First-principles data

We ran DD-r2SCANH with spin-orbit coupling on SnK2Te3 in Cmce and found that its offset of the lowest direct gap above the band gap computed with DD-r²SCANH is 0.00 eV.
We ran DD-r2SCANH with spin-orbit coupling on chalcopyrite zinc silicon phosphide and found that its offset of the lowest direct gap above the band gap computed with DD-r²SCANH is 0.00 eV.
We ran DD-r2SCANH with spin-orbit coupling on Rb2CsBP2 in C2/c and found that its offset of the lowest direct gap above the band gap computed with DD-r²SCANH is 0.37 eV.
We ran DD-r2SCANH on Al3O7P in R3m and found that its offset of the lowest direct gap above the band gap computed with DD-r²SCANH is 0.07 eV.
When InGaSe3 in Cc is calculated with DD-r2SCANH with spin-orbit coupling, the offset of the lowest direct gap above the band gap computed with DD-r²SCANH is 0.00 eV.
When germanium monoxide (GeO) in P212121 is calculated with DD-r2SCANH with spin-orbit coupling, the offset of the lowest direct gap above the band gap computed with DD-r²SCANH is 0.04 eV.